Simulation summary

Ta3VO8 (Cm) / r²SCAN+U / magnetic moment per formula unit 0.00 μB
Bi3ScTa12O36 (Pm) / r²SCANh / net magnetic moment 0.00 μB/formula unit
CsTh2Te3 (P4/mmm) / DFT-r2SCAN (remark: the magnetic order is undecided) / total spin moment 0.67 μB per formula unit
KEuFe4P4 (P4/mmm) / DFT-r2SCAN / net moment 0.00 μB/formula unit
Ni2TiO4 (Fd-3m) / optB88-vdW / magnetic moment 4.00 μB/formula unit
rock salt CrN (Fm-3m) / HSEsol (remark: in its own antiferromagnetic order) / net magnetic moment 0.00 μB per formula unit
Li2CdZnP2 (R3m) / DFT-HSE06 / total magnetic moment 0.00 μB per formula unit
Pr2RhPt3 (R-3m) / DFT-r2SCAN (remark: 4f moments left out) / magnetic moment 0.00 μB/formula unit
antiperovskite Co3SnC (Pm-3m) / DFT-PBE / net magnetic moment 1.81 μB/formula unit
TiWFe4Al2 (I4_1/amd) / DFT-r2SCAN / magnetic moment 0.00 μB per formula unit
Cs2Tl8LuAl9Ge10O40 (P-4) / DFT-HSE06 / net magnetic moment 0.00 μB per formula unit
Mg3Fe2O7 (Cmc21) / r²SCAN+U / total magnetic moment per formula unit 0.00 μB
BaPbHf2S6 (Pmn21) / HSEsol / magnetic moment per formula unit 0.00 μB
HfMnIrRh (F-43m) / DFT-HSE06 / net moment 5.02 μB/formula unit
KPrH2 (P-3m1) / DFT-PBEsol (remark: another spin order may be lower) / net moment per formula unit 2.58 μB
CrPdFeNi3 (R3m) / DFT-PBEsol (remark: not the ground state) / total spin moment 7.02 μB/formula unit
Y2Hf3Ge4 (Pnma) / DFT-r2SCAN / magnetic moment per formula unit 1.0 μB
Si39BC39As (Cm) / DFT-r2SCAN / total magnetic moment 0.00 μB/formula unit
Ba2MnMoO6 (Fm-3m) / DFT-PBEsol (remark: other calculations of this phase find no net moment) / net magnetic moment 3.63 μB/formula unit
BaRuGeO6 (P312) / DFT-r2SCAN (remark: other calculations of this phase find no net moment) / magnetic moment per formula unit 2.00 μB
AgCuO2 (P2_1/c) / DFT-r2SCAN / net magnetic moment 0.00 μB/formula unit
Sr2N (P-3m1) / optB86b-vdW / magnetic moment 0.00 μB per formula unit
NiZn3Ge2O8 (Pmc2_1) / DFT-r2SCAN (remark: another spin order may be lower) / magnetic moment 2.00 μB per formula unit
Ta2RhIrSn2 (I-42d) / r²SCAN+rVV10 / total magnetic moment 0.00 μB per formula unit